{"compound": "Sc8C2N3", "space_group": "C2/m", "system": "(100) surface plane", "method": "GGA-PBEsol", "surface energy γ [J/m2]": 1.09}
{"compound": "Ti2NbSnN", "space_group": "Cmcm", "method": "r²SCAN", "size of the Nb NMR quadrupolar coupling C_Q [MHz]": 105, "max. NQR freq. (Nb) [MHz]": 17.3, "EFG tensor eigenvalue V_zz for Sn [×10²¹ V/m²]": 19.8, "EFG asymmetry (Sn)": 0.34, "EFG tensor eigenvalue V_zz for N [×10²¹ V/m²]": 0.84, "EFG asymmetry (N)": 0.66}
{"compound": "rhombohedral antimony telluride (0001) with a cubic strontium selenide (100) overlayer", "method": "r2SCAN+rVV10", "work of separation [J/m2]": 0.318, "shortest interatomic distance across the interface [Å]": 3.54, "dipole potential step across the interface [eV]": -0.261}
{"compound": "HfGe3O8", "space_group": "P2", "method": "GGA-PBEsol", "computed bandgap energy [eV]": 2.54}